Calculated properties

At the r2SCAN+rVV10 level, IrGe4(0001) on Ge2Sb2Te5(0001) shows a shortest interfacial contact distance of 2.63 Å and an interface dipole Δ of -0.112 eV.

According to r2SCAN+rVV10, WP2(010) on AgScO2(01-12) has a shortest interfacial contact distance of 1.59 Å and an interface dipole Δ of 1.40 eV.

At the r2SCAN+rVV10 level, CrB4(001) on YScO3(110) shows a shortest interfacial contact distance of 1.47 Å and an interface dipole Δ of 2.58 eV.

At the r2SCAN+rVV10 level, Fm-3m Ca(111) on P63/mmc InGaO3(0001) shows a shortest interfacial contact distance of 2.17 Å and an interface dipole Δ of -1.16 eV.

At the r2SCAN+rVV10 level, PtSn(10-11) on MnO(100) shows a shortest interfacial contact distance of 2.12 Å and an interface dipole Δ of 1.25 eV.

According to r2SCAN+rVV10, Fm-3m LuS(100) on Pbam Bi2Al4O9(010) has a shortest interfacial contact distance of 1.94 Å and an interface dipole Δ of -1.20 eV.

At the r2SCAN+rVV10 level, hexagonal La(0001) on SrIn2P2(0001) shows a shortest interfacial contact distance of 3.21 Å and an interface dipole Δ of -0.782 eV.

At the r2SCAN+rVV10 level, Pd3S(001) on AlN(11-20) shows a shortest interfacial contact distance of 2.12 Å.

At the r2SCAN+rVV10 level, WSi2(001) on rhombohedral MoS2(0001), fit 2 shows a shortest interfacial contact distance of 2.51 Å and an interface dipole Δ of -0.336 eV.

According to r2SCAN+rVV10, SiO2(110) [I-42d] on TeO2(110), fit 3 has a shortest interfacial contact distance of 1.63 Å.

According to r2SCAN+rVV10, TiSi2(010) [Cmcm] on InF3(11-20), fit 2 has a shortest interfacial contact distance of 1.82 Å and an interface dipole Δ of -2.55 eV.

According to r2SCAN+rVV10, MoN(10-10) on cubic ZnS(110) has a shortest interfacial contact distance of 1.95 Å and an interface dipole Δ of 0.65 eV.

At the r2SCAN+rVV10 level, SrSn2As2(0001) on tetragonal GeO2(100) shows a shortest interfacial contact distance of 2.99 Å and an interface dipole Δ of -1.74 eV.

At the r2SCAN+rVV10 level, P42/mnm CrO2(100) on Fm-3m Pd(110), fit 2 shows a shortest interfacial contact distance of 2.03 Å and a ΔΦ (CrO2 relative to Pd) of 1.78 eV.

According to r2SCAN+rVV10, FeSn(10-10) on TiO2(101) [P4_2/mnm] has a shortest interfacial contact distance of 1.96 Å and an interface dipole Δ of -0.19 eV.

At the r2SCAN+rVV10 level, Ti2AlN(0001) on NaNO3(0001) shows a shortest interfacial contact distance of 1.92 Å and an interface dipole Δ of 1.27 eV.